Pd₂CuSn (Fm3̄m, No. 225) by r2SCAN → unscreened Drude plasma energy 7.78 eV, energy of the lowest plasmon mode 12.68 eV, −ε_1/ε_2 at 633 nm 0.83, absorptance averaged over the solar spectrum in the opaque limit 28 %, T_vis of a 10 nm film 51 %, mean imaginary dielectric constant ε₂ due to interband transitions at wavelengths of 800 to 2500 nm 3.7
Cs₂KGa₉ (I4̄m2, No. 119) by HSE06 → calculated direct band gap 0.77 eV, calculated band gap in the presence of spin-orbit coupling 0.56 eV
PtHg₄(211) (Im3̄m, No. 229) by r2SCAN → E_surf 0.75 J/m²
zircon-type CeSiO₄ by HSE06 → calculated direct band gap 3.23 eV, calculated band gap in the presence of spin-orbit coupling 3.09 eV, calculated minimum direct band gap with spin-orbit coupling 3.15 eV